Computed values

AlSr$_3$P$_3$ (Cmce, no. 64), Si$_{\mathrm{Al}}$, at the allowed chemical potentials that minimize its formation energy; r2SCAN+rVV10 with HSE06 band edges (remark: further charges may be stable); formation energy with Fermi level at valence band top (charge +1): -0.71 eV; formation energy with Fermi level at valence band top (charge 0): 1.05 eV
NiFe$_3$As$_4$ (Pm, no. 6); r2SCAN; field gradient Vzz (Ni): 1.24 ×10²¹ V/m²; field gradient's asymmetry (Ni): 0.77; quadrupole coupling size (Ni): 4.86 MHz; highest NQR line (Ni): 2.66 MHz
Tc$_2$VTi (Fm-3m, no. 225); r2SCAN; interband ε2 (0.5 eV): 26; interband ε2 (0.75 eV): 21; interband ε2 (1 eV): 29; interband ε2 (1.25 eV): 44; interband ε2 (1.5 eV): 36; interband ε2 (2 eV): 28
Hg$_5$Se$_4$Te (R3m, no. 160), [0001] axis strained uniaxially by +2.4%; Stillinger-Weber (force field); volume: 29.4 Å³ per atom
Cd7PdCl12F6 (P312); HSE06+D3; volume: 20.7 Å³ per atom
ZnCo$_2$Ba$_2$ (R-3m, no. 166); SevenNet-0 (machine-learned potential) (remark: doubtful: it relaxed to a cell whose proportions differ from the given one's by over 8%); elastic constant C11: 54.78 GPa; elastic constant C12: 37.75 GPa; elastic constant C13: 0.52 GPa; elastic constant C33: 10.24 GPa; elastic constant C44: 0.02 GPa
Ga$_{12}$Pt$_7$Sr$_2$ (P-6, no. 174); r2SCAN; resistivity times mean free path along worst axis: 48.3 ×10⁻¹⁶ Ω m²
GaFe$_5$ (Cmmm, no. 65); r2SCAN; highest phonon frequency: 307 cm-1; mean phonon frequency: 208 cm-1; Debye temperature of the mean phonon frequency: 399 K; widest phonon gap: 0 cm-1; zero point energy: 38.6 meV/atom; isochoric specific heat at 298 K: 0.392 J/(g K)
BaSF$_6$ (C2, no. 5); r2SCAN shifted to the HSE06 gap; refractive index at long wavelengths: 1.58; electronic permittivity: 2.49; refractive index at 589 nm: 1.60; birefringence at long wavelengths: 0.112; birefringence at 589 nm: 0.123; Abbe number: 49
alpha-NbO$_5$P; r2SCAN; band edge's slope at 300 K (conduction edge at a fixed lattice): -0.27 meV/K; band edge's zero point shift (conduction edge at a fixed lattice): -346 meV; band edge's shift at 300 K (conduction edge at a fixed lattice): -388 meV
V$_2$CaO$_5$ (Pmmn, no. 59), at T = 600 K; r2SCAN+U; cubic forces at classical thermal displacements percent of harmonic: 22; four phonon percent of heat carrying phonons scattering: 14; tunnelling percent of conductivity: 14
Al$_2$ZnAgLa (I-4m2, no. 119); r2SCAN; reflectance (450 nm): 56 %; reflectance (550 nm): 54 %; reflectance (633 nm): 50 %; reflectance (650 nm): 49 %
Al$_5$Ti$_2$Hf (116) surface (I4/mmm, no. 139); r2SCAN; work function: 4.24 eV
PbK$_2$I$_4$ (Imma, no. 74); r2SCAN; elastic Debye temperature: 128.6 K
Fe$_8$MnTa$_3$ (R3m, no. 160); r2SCAN; log moment slope with log volume: 1.10; hydrostatic bulk modulus: 188 GPa
orthorhombic perovskite VScO$_3$; r2SCAN+U and HSE06; static dielectric constant: 20.9